Simulation summary

Task: estimate the DFT-r2SCAN result for LaMnFeP2 (lanthanum manganese iron phosphide) (#119).
Answer: mean Bader basin volume (La) 21.6 Å³, mean Bader basin volume (Mn) 11.3 Å³, mean Bader basin volume (Fe) 12.0 Å³ and mean Bader basin volume (P) 21.1 Å³

Q: What does r2SCAN+rVV10 give for amorphous Sn77Zn13W10 oxide (remark: a learned potential made the glass)?
A: The density is 6.453 g/cm³, the Young's modulus is 109.605 GPa, the mean coordination of the cations is 5.619, the mean bond length is 2.039 Å and the formation energy is -1.779 eV/atom.

Task: estimate the DFT-r2SCAN result for LaYPdAg intermetallic (#38).
Answer: states at the Fermi level 0.68 per eV per atom

Q: What does HSE06 with r2SCAN's spin-orbit shift give for Mo0.75W0.25Se2 on HfS2?
A: The calculated lower sheet's gap is 2.01 eV and the calculated upper sheet's gap is 1.78 eV.